Computed values

With r2SCAN+rVV10, we obtain for TiGa23Al8Sb32 in Cmm2 a cell volume V of 3680 Å³ and a number of formula units Z of 2.
With r2SCAN meta-GGA, we obtain for Cd2SSe in P-4m2 a unit cell volume of 108.8 Å³, a number of formula units Z of 1 and a volume per atom of 27.19 Å³.
Calculations on La2Mn3O9 in P-3c1 with r2SCAN meta-GGA yield a cell volume (28 atoms) of 318.9 Å³.
Calculations on boron phosphide (BP) in P63/mmc with rev-vdW-DF2 yield a volume of the conventional unit cell (Z = 2) of 63.84 Å³.
With DFT (PBEsol), we obtain for InN2Sc in P-4m2 a unit cell volume of 59.02 Å³ and a number of formula units Z of 1.
Calculations on AuClI2K4 in Cmmm with HSE06 hybrid DFT yield a unit cell volume (16 atoms) of 661.8 Å³ and a volume per atom of 41.36 Å³.
Calculations on GePtTi in P-6m2 with MS-B86bl yield a conventional cell volume of 45.68 Å³ and a number of atoms in the cell of 3.
With DFT (PBEsol), we obtain for sulfur (S) in P3121 a unit-cell volume of 74.43 Å³, a number of atoms in the cell of 3 and a volume per atom of 24.81 Å³.
Calculations on AgCu4Pt2Ru in R-3m with MACE-MPA-0 (machine-learned potential) yield a volume of the conventional unit cell (hexagonal axes, 24 atoms) of 332.5 Å³ and a volume per atom of 13.86 Å³.
With HSE06 hybrid DFT, we obtain for AsN3Zn2 in Cmc21 a unit cell volume (Z = 4) of 277.9 Å³.
Calculations on TaNbNi in Fmmm with PET-OMat-S (machine-learned potential) yield a conventional cell volume of 377.0 Å³, a number of formula units Z of 8 and a volume per atom of 15.71 Å³.
Calculations on KBr in F-43m with PET-OMat-S (machine-learned potential) yield a conventional cell volume of 413.3 Å³ and a number of atoms in the cell of 8.
Calculations on CaO3Zn2 in C2 with DFT (PBE) yield a cell volume V (Z = 4) of 334.3 Å³.
Calculations on O8Sn3Sr2 in C2/m with r2SCAN meta-GGA yield a cell volume of 388.4 Å³ and a number of atoms in the cell of 26.
With r2SCAN+rVV10, we obtain for GeTc2W in Fm-3m a cell volume V (Z = 4) of 229.8 Å³.
With r2SCAN meta-GGA, we obtain for LiNbO3-type magnesium metastannate a unit cell volume (hexagonal axes, 30 atoms) of 333.0 Å³.
Calculations on wurtzite aluminum antimonide with PET-OMat-S (machine-learned potential) yield a cell volume of 120.9 Å³ and a number of atoms in the cell of 4.
With EAM (force field), we obtain for Co4Cu5NiPt2 in Pmm2 a cell volume (12 atoms) of 140.0 Å³ and a volume per atom of 11.66 Å³.
Calculations on Ge2S2SeSn2Te in Pm with rev-vdW-DF2 yield a cell volume V of 201.9 Å³ and a number of formula units Z of 1.
Calculations on InSe2SnZn3 in R-3m with HSE06 hybrid DFT yield a unit cell volume (hexagonal axes, 21 atoms) of 436.2 Å³ and a volume per atom of 20.77 Å³.
Calculations on CdH6IrNa in F-43m with DFT (PBEsol) yield a unit cell volume (36 atoms) of 329.1 Å³.
Calculations on GePdPtSi in Pmn21 with WC yield a cell volume V of 125.0 Å³ and a number of formula units Z of 2.
With r2SCAN meta-GGA, we obtain for As3In5N2 in R3m a conventional cell volume (hexagonal axes) of 687.3 Å³, a number of formula units Z of 3 and a volume per atom of 22.91 Å³.
With SCAN, we obtain for CdS2Sn in P4/mmm a unit cell volume (4 atoms) of 88.51 Å³.
Calculations on Ti2CoGa3 in P63/mmc with PET-OMat-S (machine-learned potential) yield a conventional cell volume (12 atoms) of 175.5 Å³.
With DFT (PBEsol), we obtain for Ge2Sc2Te7 in C2/m a cell volume V of 729.5 Å³, a number of atoms in the cell of 22 and a volume per atom of 33.16 Å³.
With r2SCAN meta-GGA, we obtain for NaO3PuRb in P21/m a unit cell volume (12 atoms) of 211.6 Å³.
With r2SCAN meta-GGA, we obtain for Ti3O in Pmma a unit-cell volume of 213.8 Å³ and a number of atoms in the cell of 16.
Calculations on Rh3Sc in P63/mmc with AM05 yield a volume of the unit cell (Z = 2) of 116.1 Å³.
With r2SCAN meta-GGA, we obtain for CsH2 in C2/m a unit cell volume (Z = 4) of 310.6 Å³.
Calculations on GaAl2P3 in Cm with CHGNet 0.3.0 (machine-learned potential) yield a cell volume (Z = 4) of 501.3 Å³.
With r2SCAN+rVV10, we obtain for CsVI3 in P63/mmc a volume of the unit cell of 383.1 Å³ and a number of atoms in the cell of 10.